First-principles data

formula & space group & functional & result \\
\hline
SmCo4B4 & P42/n & r²SCAN & unit-cell volume 183.6 Å³; number of atoms in the cell 18 \\
intermetallic LuRuIn5 & P4/mmm & PET-MAD-S 1.6 (machine-learned potential) & unit-cell volume 155.9 Å³; number of atoms in the cell 7; volume per atom 22.27 Å³ \\
lead telluride (Pb2Te3) & C2/c & r2SCAN+rVV10 & unit-cell volume (Z = 4) 684.2 Å³ \\
Na3AuBr4 & I4/mmm & PBE & unit-cell volume (16 atoms) 426.7 Å³; volume per atom 26.67 Å³ \\